First-principles data

Compound; Space group; Method; Average distance from S to its 3 nearest neighbors [angstrom]; Average distance from Te to its 3 nearest neighbors [angstrom]
monoclinic Hf2Ta2Te3SSe4; Cm, monoclinic; r2SCAN+D3(BJ); 2.479; 2.824